DFT results

We ran r2SCAN + SOC on Li₆Nb₂O₇ (space group P1̄) (remark: The undoped crystal's own electrons and holes change the coefficient by 10 μV/K or more up to 10¹⁹ per cm³ at 600 K and up to 10²⁰ at 900 K, and the second set's often at heavier doping and lower temperature too. Those values hang on the gap, and on giving electrons and holes the same relaxation time. r2SCAN usually makes a gap too narrow. HSE06 gives these bands a gap of 1.28 eV) and found that its undoped Seebeck coefficient along the best-conducting direction at 300 K is 461 uV/K, its undoped Seebeck coefficient along the best-conducting direction at 600 K is 300 uV/K, its undoped Seebeck coefficient along the best-conducting direction at 900 K is 239 uV/K, its Seebeck coefficient S of the undoped material at 300 K along the axis of second-highest conductivity is -769 uV/K, its Seebeck coefficient S of the undoped material at 600 K along the axis of second-highest conductivity is -448 uV/K and its Seebeck coefficient S of the undoped material at 900 K along the axis of second-highest conductivity is -352 uV/K. We ran r2SCAN meta-GGA on Mg₂IrZn₃ (space group R3̄m) and found that its number of electrons in occupied 5d states per Ir atom is 8.6, its occupied Ir 5d band center relative to the Fermi level is -2.70 eV, its number of electrons in occupied 3d states per Zn atom is 10 and its occupied Zn 3d band center relative to the Fermi level is -7.68 eV. We ran r2SCAN+SOC on NbRuCu (space group I4mm) and found that its volume per atom is 14.5 A^3/atom. When TlFeCl5 (space group P-1) is calculated with r2SCAN+U+rVV10, the mean atoms-in-molecules (AIM) basin volume for Tl is 25.6 Å³, the mean atoms-in-molecules (AIM) basin volume for Fe is 11.1 Å³ and the mean atoms-in-molecules (AIM) basin volume for Cl is 32.2 Å³.